We ran r2SCAN+rVV10 on the (100) facet of C₁₀H₈CoN₈O₂ [P1̄] (outermost layer N, subsurface N and 2 C and, on the other side, outermost layer O₂H₂, subsurface H) and found that its γ_avg is 0.24 J m-2, its occupied surface-state level above the bulk VBM is 0.19 eV and its mean surface stress (fxx + fyy)/2 (tension positive) is 0.1 N/m. We ran r2SCAN on the (110) surface of CrH2 [I4/mmm] (ending in Cr over 2 H) and found that its work function Φ is 4.44 eV. We ran r2SCAN+rVV10 on C₂H₁₈F₆N₈O₂Si [P1̄] and found that its shear modulus is 6.1 GPa, its Young's modulus E is 16.9 GPa, its lateral contraction ratio ν is 0.38, its density ρ is 1.79 g/cc, its incompressibility K is 20.3 GPa and its universal anisotropy index A^U is 7.2. When InGaAl3P5 [Imm2] is calculated with PBEsol (remark: doubtful), the effective mass of electrons is 0.34 m_e.